Calculated properties

Task: estimate the r2SCAN+U result for NbFeBiNaO6 (R3).
Answer: net magnetic moment 0.00 μB per atom

Task: estimate the HSE06 result for an Au interstitial (Au_i) in magnesium oxide (MgO) (remark: further charges may be stable).
Answer: zero phonon line (hole capture at charge 0) 5.20 eV, relaxation energy (hole capture at charge 0) 1.51 eV, mean phonon energy (hole capture at charge 0) 56 meV, classical barrier to nonradiative capture (hole capture at charge 0) 2.26 eV, emission peak if radiative (hole capture at charge 0) 3.69 eV and emission width at 300 K (hole capture at charge 0) 0.77 eV